Simulation summary

With r2SCAN+rVV10, we obtain for NbSe (niobium monoselenide) (C2/m) a crystal density of 7.37 g/cc, a decomposition energy ΔEd (compound minus competing phases) of 47 meV/atom, a cohesive energy (E_coh) of 5.60 eV per atom and a total DOS at the Fermi energy of 0.44 per eV per atom.
With DFT (r2SCAN), we obtain for NiC₄N₆ (nickel(II) dicyanamide) (P4₂/mnm) (remark: elastically unstable) a crystal density of 1.96 g/cc.
Calculations on TeO₂ (tellurium dioxide) (Pca2₁) with r2SCAN+D4 yield a crystal density of 5.95 g/cc and a decomposition energy ΔEd (compound minus competing phases) of 74 meV/atom. Experimentally, TeO2 (paratellurite, P41212) has a density of 6 g/cm³ (293 K).
Calculations on CuO₅TeTi (P2₁/c) with r2SCAN+rVV10 yield a crystal density of 5.75 g/cc and a cohesive energy (E_coh) of 5.07 eV per atom.
Calculations on B₂CoO₆Y (C2/c) with r2SCAN+U yield a crystal density of 4.63 g/cc and a decomposition energy ΔEd (compound minus competing phases) of 66 meV/atom.
With r2SCAN+U, we obtain for AlFeO₆Sr₂ (P4/mmm) a crystal density of 5.31 g/cc, a decomposition energy ΔEd (compound minus competing phases) of 42 meV/atom and a total DOS at the Fermi energy of 0.27 per eV per atom.
Calculations on Co₃Fe₂Mn (P4/mmm) with DFT (r2SCAN) yield a crystal density of 8.25 g/cc, a decomposition energy ΔEd (compound minus competing phases) of 2 meV/atom, a cohesive energy (E_coh) of 4.68 eV per atom and a total DOS at the Fermi energy of 0.15 per eV per atom.
With DFT (r2SCAN), we obtain for O₈Si₂V₃ (Cmce) a crystal density of 4.30 g/cc, a decomposition energy ΔEd (compound minus competing phases) of 15 meV/atom and a cohesive energy (E_coh) of 6.30 eV per atom.
Calculations on CoIn₅ (I4/mcm) with DFT (r2SCAN) yield a crystal density of 7.92 g/cc.
With r2SCAN+rVV10, we obtain for amorphous 70.3SiO₂-9.9P₂O₅-19.8TiO₂ (mol%) (remark: a learned potential made the glass) a mass per unit volume of 2.462 g/cc, a modulus of elasticity of 62.812 GPa, an average cation coordination number of 4.152, an average bond distance of 1.654 Å and a formation energy per atom of -2.889 eV per atom.
With DFT (r2SCAN), we obtain for Ca₃O₅Zr (Pm) a crystal density of 3.98 g/cc, a decomposition energy ΔEd (compound minus competing phases) of 37 meV/atom and a cohesive energy (E_coh) of 6.30 eV per atom.
Calculations on ZnSbF6 (P-1) (no spin) with r2SCAN+U+rVV10 yield a crystal density of 4.75 g/cc.
With r2SCAN+rVV10, we obtain for amorphous 77.3SnO₂-22.7In₂O₃ (mol%) (remark: a learned potential made the glass) a mass per unit volume of 6.738 g/cc, a modulus of elasticity of 125.644 GPa, an average cation coordination number of 5.874, an average bond distance of 2.103 Å and a formation energy per atom of -1.770 eV per atom.
Calculations on Cd₃LiPd (Cmcm) with DFT (r2SCAN) yield a crystal density of 8.38 g/cc, a decomposition energy ΔEd (compound minus competing phases) of 6 meV/atom, a cohesive energy (E_coh) of 2.12 eV per atom and a total DOS at the Fermi energy of 0.28 per eV per atom.
With r2SCAN+rVV10, we obtain for Rh2PtBi2Sb (P63/mmc) a crystal density of 12.55 g/cc, a decomposition energy ΔEd (compound minus competing phases) of 38 meV/atom, a cohesive energy (E_coh) of 4.58 eV per atom and a total DOS at the Fermi energy of 0.51 per eV per atom.
With r2SCAN+rVV10, we obtain for amorphous Ge₂₇Se₂₆Te₂₆S₂₁ (remark: a learned potential made the glass) a volumetric mass density of 4.27 g/cc.
With DFT (r2SCAN), we obtain for TaAgInSn (Pmmm) a crystal density of 11.02 g/cc, a mean nearest-neighbour distance of 2.939 Å, a unit-cell parameter a of 3.854 Å, a cell length b of 4.437 Å, a c lattice constant of 4.604 Å and a mean distance between the tantalum site and the 12 closest atoms of 3.046 Å.
With r2SCAN+rVV10, we obtain for amorphous Zr₀.₆₇Hf₀.₁₇Ba₀.₁₆O₁.₁₈₃N₀.₄₃₈ (remark: a learned potential made the glass) a mass per unit volume of 6.120 g/cc, a modulus of elasticity of 110 GPa, an average cation coordination number of 6.19, an average bond distance of 2.268 Å and a formation energy per atom of -3.04 eV per atom.
Calculations on Al₂Rh (I4/mmm) with DFT (r2SCAN) yield a crystal density of 6.222 g/cc, a mean nearest-neighbour distance of 2.608 Å, a unit-cell parameter a of 3.174 Å, a c lattice constant of 8.311 Å and a mean distance between the rhodium site and the 14 closest atoms of 2.801 Å.
Calculations on Ni₃O₅Ti (P-3) with r2SCAN+U yield a crystal density of 5.68 g/cc.
Calculations on amorphous 90.7SiO₂-6B₂O₃-3.3P₂O₅ (mol%) with r2SCAN+rVV10 (remark: a learned potential made the glass) yield a mass per unit volume of 2.194 g/cc, a modulus of elasticity of 57.888 GPa, an average cation coordination number of 3.892, an average bond distance of 1.596 Å and a formation energy per atom of -2.868 eV per atom.
With r2SCAN+U, we obtain for Mn₂O₂₅P₆Si₃ (R-3) a crystal density of 2.87 g/cc and a decomposition energy ΔEd (compound minus competing phases) of -3 meV/atom.
Calculations on CoFeMn₂Ni₂ (P4mm) with DFT (r2SCAN) yield a crystal density of 7.82 g/cc, a decomposition energy ΔEd (compound minus competing phases) of 42 meV/atom, a cohesive energy (E_coh) of 4.42 eV per atom and a total DOS at the Fermi energy of 0.54 per eV per atom.
Calculations on Ge₃O₂Sr₇ (Cmmm) with DFT (r2SCAN) yield a crystal density of 4.52 g/cc, a decomposition energy ΔEd (compound minus competing phases) of 129 meV/atom, a cohesive energy (E_coh) of 3.81 eV per atom and a total DOS at the Fermi energy of 0.15 per eV per atom.